First-principles data

Sc2RuIrGa4 (space group #38), Mössbauer hyperfine parameters of 99Ru by r2SCAN -> Ru Mössbauer shift δ (w.r.t. Ru metal) -0.25 mm/s, nuclear quadrupole coupling constant of ruthenium 0.20 mm/s, principal EFG component V_zz at the Ru site 2.64 ×10²¹ V/m², EFG asymmetry parameter η at the Ru site 0.34
Sc2HfAl3 (space group Imma) by r2SCAN -> ⟨q_Bader⟩(Sc) 1.24 e, ⟨q_Bader⟩(Hf) 0.58 e, ⟨q_Bader⟩(Al) -1.02 e
Sr3W2O9 (space group #15), point defect W_{Sr}, Wyckoff 4e, x = 0, y = 0.24, z = 0.25 by HSE06 -> (4+/3+) CTL above the VBM 3.12 eV, (4+/3+) CTL below the CBM 1.17 eV
La5Ru2Ag2 (space group #64) by r2SCAN -> La 5d PDOS at E_F (states/eV/La atom) 0.66, La 4f PDOS at E_F (states/eV/La atom) 0.062, Ru 4d PDOS at E_F (states/eV/Ru atom) 0.21, Ag 4d PDOS at E_F (states/eV/Ag atom) 0.028
Zr6RuRh5 (space group #65) by r2SCAN -> R(450 nm) 39 %, R(550 nm) 40 %, R(633 nm) 48 %, R(650 nm) 49 %
Hf3In3Al2 (space group #189) by r2SCAN -> Al 3p orbital occupancy per atom 2.2, occupied Al 3p band center relative to the Fermi level -3.44 eV
monoclinic ZrO2 (space group #14), migration of the nickel interstitial, q=0 by r2SCAN -> migration energy in the (1 0 0) plane 1.69 eV, activation barrier for 3D migration (upper bound) 2.91 eV
NaAl2BiO6 (space group #146) by LDA -> formation energy -2.22 eV per atom
Cs4IrO5 (space group #79) by r2SCAN -> calculated bandgap energy 1.20 eV
Rh3PdSb2 (space group #26) by r2SCAN -> ε_2^inter(3 eV) 13, ε_2^inter(5 eV) 8.1
Fe6Ga5 (space group C2/m), (001) surface by r2SCAN -> specific surface energy 1.62 J m-2
AgGa5Bi (space group #123) by r2SCAN -> absorption cross section per unit volume of a small sphere in water from 400 to 700 nm 6.4 μm²/μm³, absorption cross section per unit volume of a small sphere in water from 700 to 1350 nm 1.5 μm²/μm³
SrTcF6 (space group R-3) by r2SCAN -> electron effective mass in the ab plane 7.9 m0, electron effective mass m_e* along the c direction 7.7 m0
NaBiSe2 (space group #166) by LDA -> formation energy -0.73 eV per atom
La7SbO12 (space group #148) by r2SCAN+rVV10 -> cell volume per atom 17.9 Å³ per atom
SrLaGa3O7 (space group #35) by r2SCAN -> electronic dielectric constant 3.42, lattice contribution to the permittivity ε_latt 8.64, real part of the refractive index 1.85, birefringence Δn 0.042, reflectance R (hν < E_g) 0.089, electronic contribution to the polarizability 18.4 Å³ per formula unit; vs observed: SrLaGa3O7 (melilite, P-421m): refractive index 1.82 (single crystal, at 633 nm, Pr-doped)
ZrRhBi (space group F-43m) by r2SCAN + SOC (remark: The undoped crystal's own electrons and holes change the coefficient by 10 μV/K or more up to 10¹⁸ per cm³ at 900 K, and the second set's often at heavier doping and lower temperature too. Those values hang on the gap, and on giving electrons and holes the same relaxation time. HSE06 gives these bands a gap of 1.25 eV) -> number density of carriers of each sign without doping at 600 K 7.8e+15 cm^-3, number density of carriers of each sign without doping at 900 K 4.6e+17 cm^-3
C7H9NO2 (space group #2) by r2SCAN+rVV10 -> elastic constant C24 -0.4 GPa, elastic constant C25 -0.9 GPa, elastic constant C26 0.1 GPa, elastic constant C34 5.2 GPa, elastic constant C35 3.1 GPa, elastic constant C36 -3.1 GPa
TiVMo4 (space group #12) by r2SCAN -> bulk modulus K 224 GPa
Mg5SSe4 (space group #160) by PBEsol -> lowest zone-center optical phonon frequency (negative if imaginary) 34.75 1/cm, mean electronic dielectric constant ε_∞ 4.649, orientationally averaged refractive index in the long-wavelength limit 2.156, birefringence Δn (n_e − n_o) -0.004
BaYCuTe2S (space group #63), n-type carriers by HSE06 + SOC -> S (600 K, doping 1e+18 cm⁻³) -477 μV K⁻¹, S (600 K, doping 1e+19 cm⁻³) -282 μV K⁻¹, S (600 K, doping 1e+20 cm⁻³) -114 μV K⁻¹
CuZn(110)–LaAlO3(10−10) interface by r2SCAN+rVV10 -> interfacial distance 1.91 Å
Sc10O6Se9 (space group #12) by r2SCAN+rVV10 -> formation energy -2.72 eV per atom
K2AgBi (space group #63) by r2SCAN + SOC (remark: The undoped crystal's own electrons and holes change the coefficient by 10 μV/K or more up to 10¹⁸ per cm³ at 900 K, and the second set's often at heavier doping and lower temperature too. Those values hang on the gap, and on giving electrons and holes the same relaxation time. r2SCAN usually makes a gap too narrow. HSE06 gives these bands a gap of 1.12 eV) -> S_a (undoped, 600 K) -734 μV K⁻¹, S_a (undoped, 900 K) -524 μV K⁻¹, intrinsic b-axis thermopower at 600 K -299 μV K⁻¹, intrinsic b-axis thermopower at 900 K -207 μV K⁻¹, undoped c-axis Seebeck coefficient at 600 K -664 μV K⁻¹, undoped c-axis Seebeck coefficient at 900 K -492 μV K⁻¹